According to r2SCAN, Sc3V6C8 (space group R-3c) (remark: the magnetic order is undecided) has a net moment of 0.00 μB/formula unit.